AlB2-type VB2 (space group P6/mmm) by r2SCAN meta-GGA → ρ_ph(300 K) in the ab plane 9.308 μΩ-cm, c-axis resistivity due to electron-phonon scattering at 300 K 6.518 μΩ-cm, λ_e-ph 0.319, mean free path l_e of conduction electrons at 300 K 9.428 nm [lab value: resistivity = 16 μΩ cm, resistivity = 13 μΩ cm]
NaGaTi2O6 (space group #38), compare: mixture by DFT-LDA → V_0 (LDA) 11.58 A^3/atom, energy of formation ΔE_f (DFT-LDA) -2.852 eV atom⁻¹
BeIn2At4 (space group #227) by r2SCAN+rVV10 → average volume per atom 40.5 A^3/atom
Cu3PdO4 (space group #13) by r2SCAN meta-GGA → largest altermagnetic splitting between spin-up and spin-down bands 0.30 eV, average AM spin splitting 0.059 eV, energy by which the lowest altermagnetic ordering is favored over its best non-AM competitor 5.8 meV per magnetic atom
cubic K3Sb (space group Fm-3m) by r2SCAN meta-GGA (remark: doubtful) → directional harmonic mean hole mass ⟨1/m_h*⟩⁻¹ 0.607 mₑ
Nd2SnS5 (space group #55) by r2SCAN meta-GGA (remark: 4f moments left out) → net magnetic moment μ 0.00 μ_B/atom
BaPtGe (space group #198) by the RPA on formation and cohesion (on PBEsol's orbitals) → ACFDT-RPA formation energy -0.93 eV atom⁻¹
W3Ni (space group #221) by SCAN (remark: doubtful) → mean Fermi speed 5.213 10⁵ m/s
Ca3SnN (space group #62) by r2SCAN+rVV10 → plasma frequency ratio (largest/intermediate) 17.2
MnCr2O6 (space group #2) by r2SCAN+U → average volume per atom 9.4 A^3/atom
Sn2Mo2S7Se (space group #156), fixed Sn2Ge2S7Se cell by rev-vdW-DF2 → ⟨d_NN⟩ 2.539 Å, ⟨d⟩ from the Mo site to its 6 NNs 2.490 Å
Cu2Al3 (space group #164), +1% (0001) biaxial strain by r2SCAN meta-GGA → DOS within ~0.2 eV of E_F 0.220 states/eV per atom, strain energy 2.607 meV per atom, average in-plane stress (σ_xx + σ_yy)/2 (tensile > 0) 2.756 GPa
NaZrSbO (space group #129) by r2SCAN meta-GGA → formation energy -1.57 eV atom⁻¹
RbVCrO6 (space group #74), external pressure of 6 GPa by r2SCAN+rVV10 → directional harmonic mean hole mass ⟨1/m_h*⟩⁻¹ 0.893 mₑ
rock salt calcium selenide (space group #225), -3% (001) biaxial strain by DFT (PBEsol) → lowest optical-branch frequency at the BZ center (negative for an imaginary mode) 161.2 cm-1, Tr(κ_L)/3 at 300 K 20.32 W/m·K, κ_L (⊥ c, 300 K) 23.26 W/m·K, κ_L,c(300 K) 14.43 W/m·K, average κ_L at 300 K (isotopically pure) 22.05 W/m·K
K3AgTe2 (space group R-3c) by r2SCAN meta-GGA → net magnetic moment μ 0.00 μ_B/atom
MoTiGe2Si2 (space group #22) by PET-MAD-S 1.6 (machine-learned potential) → Voigt–Reuss–Hill shear modulus 122.3 GPa, Hill-averaged Young's modulus 291.4 GPa, Poisson's ratio (Hill) 0.192, isotropic aggregate V_P 6.941 km s⁻¹, polycrystalline transverse sound velocity 4.287 km s⁻¹, θ_D from elastic constants 579.2 K
SnO grown at 620 °C (anion share 1) with Na at a doping level of 10^19.1 cm⁻³ by HSE (33% exact exchange) defect energies in mass action (remark: in holes, at the solubility limit) → log10 of the doping limit per cubic centimeter 19.40
Na2MgNi3O8 (space group #166) by r2SCAN+U → formation energy -1.38 eV atom⁻¹
tricalcium magnesium disilicate (Ca3MgSi2O8) (space group #14) by r2SCAN meta-GGA → r2SCAN high-frequency relative permittivity 3.03
Hf3TiC2Cl4 (space group #156) by r2SCAN+rVV10 → average volume per atom 17.2 A^3/atom
CsPbSb (space group #44) by r2SCAN meta-GGA → r2SCAN high-frequency relative permittivity 11.96
potassium cyanate (KOCN) (space group #46) by r2SCAN meta-GGA → ω_max(Γ) without LO-TO splitting 2212 cm-1, Raman shift of the most intense peak 135 cm-1, differential Raman cross-section per unit volume of the most intense peak above 50 cm⁻¹ 51.5 10⁻⁹ per cm and steradian, Raman efficiency summed over all non-longitudinal modes above 50 cm⁻¹ 328.0 10⁻⁹ per cm and steradian, contribution of the strongest Raman mode to the total peak area above 50 cm⁻¹ (without longitudinal optical modes) 16 %
Sr2PtAgP2 (space group #51) by r2SCAN+rVV10 → width of the hyperbolic energy window 0.42 eV, C* 7, L* 70, colour coordinate a* 1, b* color value (+ yellow, − blue) 7, plasma energy (minimum over polarisation directions) 0.54 eV